With MS0, we obtain for La2GaAl4Si (Amm2) a volume of the conventional unit cell (Z = 2) of 340.9 Å³ and a volume per atom of 21.31 Å³.
Calculations on Mg2CdZn2S5 (I-4m2) with MACE-MPA-0 (machine-learned potential) yield a volume of the conventional unit cell of 450.3 Å³, a number of formula units Z of 2 and a volume per atom of 22.52 Å³.
With r²SCAN, we obtain for RhRuO4 (Cmmm) a volume of the conventional unit cell (Z = 2) of 124.8 Å³ and a volume per atom of 10.40 Å³.
Calculations on ordered In0.4Ga0.2Al0.4N (R3m) with r²SCAN yield a volume of the conventional unit cell (hexagonal axes, 30 atoms) of 378.1 Å³.
With optB88-vdW, we obtain for RuPdGaAl (F-43m) a volume of the conventional unit cell (16 atoms) of 224.9 Å³.
With r2SCAN+rVV10, we obtain for MnSn2S3 (Pnma) a volume of the conventional unit cell of 576.2 Å³, a number of atoms in the cell of 24 and a volume per atom of 24.01 Å³.
With r2SCAN+rVV10, we obtain for Fe5Ni7 (C2/m) a volume of the conventional unit cell of 263.5 Å³ and a number of formula units Z of 2.
With r2SCAN+rVV10, we obtain for C5H6ClNO4S2 (P2_1/c) a volume of the conventional unit cell (Z = 4) of 905.2 Å³.
With r2SCAN+rVV10, we obtain for Mg3SbP (R3m) a volume of the conventional unit cell (hexagonal axes, Z = 3) of 379.8 Å³.
Calculations on Y4IrSe3 (Cmmm) with r²SCAN yield a volume of the conventional unit cell of 393.9 Å³ and a number of formula units Z of 2.
With r²SCAN, we obtain for Mg2VN3 (C2/m) a volume of the conventional unit cell of 225.6 Å³ and a number of atoms in the cell of 24.
Calculations on CrPd3As2 (Ibam) with PET-OMat-S (machine-learned potential) yield a volume of the conventional unit cell of 377.8 Å³ and a number of atoms in the cell of 24.
Calculations on PbAl2SiO6 (P-3m1) with PBE+D3(BJ) yield a volume of the conventional unit cell (Z = 1) of 115.5 Å³ and a volume per atom of 11.55 Å³.
With r2SCAN+U, we obtain for CoInGaO4 (R3m) a volume of the conventional unit cell (hexagonal axes, 21 atoms) of 245.5 Å³.
Calculations on wurtzite-stannite Ag2HgSnS4 with r2SCAN+rVV10 yield a volume of the conventional unit cell of 388.8 Å³ and a number of atoms in the cell of 16.
With r2SCAN+rVV10, we obtain for Na3CeY3Se8 (R-3m) a volume of the conventional unit cell (hexagonal axes) of 1211 Å³, a number of atoms in the cell of 45 and a volume per atom of 26.91 Å³.
With HSEsol, we obtain for PdCo8 (I4/mmm) (remark: doubtful: the cells may be in different spin or electronic states, so their differences needn't come from the stated change) a volume of the conventional unit cell (Z = 2) of 205.7 Å³.
Calculations on B2 ScCu with PBE yield a volume of the conventional unit cell (Z = 1) of 34.63 Å³.
Calculations on rhombohedral bismuth iron oxide (R3c) with PET-OMat-S (machine-learned potential) (remark: not the ground state) yield a volume of the conventional unit cell (hexagonal axes) of 388.0 Å³ and a number of atoms in the cell of 30.
With vdW-DF3-opt1, we obtain for Ir2PtNiAl2 (P4mm) a volume of the conventional unit cell of 79.90 Å³ and a number of formula units Z of 1.
Calculations on ZnO (P63mc) with HSE06 yield a volume of the conventional unit cell (Z = 10) of 238.7 Å³.
With PBEsol, we obtain for TaNbP2 (C2) a volume of the conventional unit cell (8 atoms) of 124.0 Å³ and a volume per atom of 15.50 Å³.
Calculations on Li2ScRhSi2 (Pmn2_1) with PBEsol yield a volume of the conventional unit cell of 187.6 Å³, a number of formula units Z of 2 and a volume per atom of 15.63 Å³.
Calculations on Y3Sb2Se (C2/m) with r²SCAN yield a volume of the conventional unit cell of 335.5 Å³ and a number of formula units Z of 2.